We ran GGA-PBE on ZrRuN₂ in R-3m, No. 166 and found that its unit-cell volume (hexagonal axes, 12 atoms) is 128.1 Å³ and its volume per atom is 10.68 Å³.
We ran PET-OMat-S (machine-learned potential) on C54 TiSi₂ in Fddd, No. 70 and found that its unit cell volume (24 atoms) is 339.4 Å³.
We ran r²SCAN on Bi₂₅VO₄₀ in C2, No. 5 and found that its volume of the conventional unit cell (132 atoms) is 2185 Å³.
We ran GGA-PBEsol on CeNb₂C₃ in P-3m1, No. 164 and found that its unit-cell volume is 74.94 Å³ and its number of atoms in the cell is 6.
When Zn3Sn5 in Pmmm is calculated with DFT-LDA, the unit cell volume is 173.9 Å³, the number of atoms in the cell is 8 and the volume per atom is 21.73 Å³.
When BaAgGe₃ in Fmm2, No. 42 is calculated with HSE, the unit cell volume (Z = 4) is 460.8 Å³.
When Cd₃STe₂ in Imm2, No. 44 is calculated with GGA-PBEsol, the volume of the unit cell (12 atoms) is 369.1 Å³ and the volume per atom is 30.76 Å³.
When Nd₅BiTe₄ in Immm, No. 71 is calculated with r²SCAN+rVV10, the unit cell volume (20 atoms) is 645.6 Å³.
When TiSiC₂ in P6₃mc, No. 186 is calculated with GGA-PBEsol, the unit cell volume (Z = 2) is 92.46 Å³.
When GeSi9 in R3m is calculated with GFN1-xTB (tight binding), the unit cell volume (hexagonal axes, 30 atoms) is 665.5 Å³.
We ran r²SCAN on Mn₃Al₁₀ in P6₃/mmc, No. 194 and found that its unit cell volume (Z = 2) is 383.8 Å³.
We ran r²SCAN on Mg₂Co₃P in P6₃/mmc, No. 194 and found that its unit cell volume is 155.4 Å³ and its number of atoms in the cell is 12.
When Ba₄SO₃ in P-43m, No. 215 is calculated with revTPSS, the unit cell volume (Z = 1) is 235.8 Å³.
We ran r²SCAN on Sc₁₅NbGe₃₂ in Cm, No. 8 and found that its volume of the conventional unit cell is 1749 Å³ and its number of atoms in the cell is 96.
We ran r²SCAN+rVV10 on AgPbI₃ in Cmc2₁, No. 36 and found that its volume of the conventional unit cell (Z = 4) is 787.0 Å³ and its volume per atom is 39.35 Å³.
When RbBe2BO3F2 in R32 is calculated with GGA-PBE, the cell volume (hexagonal axes) is 355.8 Å³, the number of atoms in the cell is 27 and the volume per atom is 13.18 Å³.